1. SrAuAs (P-6m2): r2SCAN+rVV10 bulk elastic modulus 66 GPa
2. La4P3Br (R-3m): r²SCAN bulk elastic modulus 63 GPa
3. Nb4Ge2CN (P-3m1): r²SCAN bulk elastic modulus 207 GPa
4. Mg4Au5Bi (P4/mmm): r²SCAN bulk elastic modulus 86 GPa